First-principles data

r²SCAN predicts that LiMn3Ge2Te6 (C2/m) has a magnetic moment of 1.17 μ_B/atom.
r²SCAN predicts that Mn3Pd12Ge (P4/mmm) has an average Bader charge of Mn of 0.97 e, an average Bader charge of Pd of -0.28 e and an average Bader charge of Ge of 0.49 e.
r2SCAN+U shifted to the HSE06 gap gives CaLa2Cr2Ti2O12 (C2) a long-wavelength refractive index of 2.40, a high-frequency relative permittivity of 5.75, a RI at 589 nm of 2.61, a static electronic birefringence of 0.228, a birefringence value (Δn) at λ = 589 nm of 0.424 and an E_onset (direct absorption, α = 1/μm) of 1.86 eV.
DD-RSH-CAM with spin-orbit coupling gives Ag3AuO2 (R-3m) a theoretical band gap of 2.02 eV.
r2SCAN+rVV10 predicts that non-crystalline 77HfO2-12TiO2-11SiO2 (mol%) (remark: a learned potential made the glass) has an average BEC of Hf of 5.02 e, an average BEC of O of -2.40 e, an average BEC of Si of 3.62 e and an average BEC of Ti of 4.56 e.
r²SCAN predicts that Zr4C2SbSe (P-6m2) has a principal EFG component Vzz at the C site of 0.23 ×10²¹ V/m², an electric field gradient asymmetry η at the carbon nucleus of 0.00, a principal EFG component Vzz at the Sb site of -19.5 ×10²¹ V/m², an electric field gradient asymmetry η at the antimony nucleus of 0.00, a magnitude of the Sb quadrupole coupling constant of 256 MHz and a highest ν_NQR(Sb) of 76.9 MHz.
r2SCAN+rVV10 predicts that the BST50(100) [perovskite (110)]/gadolinium oxide (110) interface has an interface separation energy of 1.48 J/m^2 and a shortest nearest-neighbor distance across the interface of 2.25 Å.
r²SCAN predicts that Cu6SnMoS8 (F-43m) has a r2SCAN electronic dielectric constant of 7.62.
HSE gives Vac_{B} in AgBSe2 (I-42d) a charge-state transition level (+/0) referenced to the VBM of 0.60 eV and a charge-state transition level (+/0) under the CBM of 2.02 eV.
GGA-PBEsol gives a (1 0 0)-oriented RuCu5 surface (C2/m) (11.5 Å slab) a workfunction of 4.87 eV.
r²SCAN predicts that karrooite (MgTi2O5) (Cmcm) has a wavenumber of the lowest-lying optical phonon at the Brillouin zone centre (negative if imaginary) of 120.5 cm⁻¹.
GFN1-xTB (tight binding) gives Pd7Pb (I4/mmm) a V/N of 16.4 Å3/atom.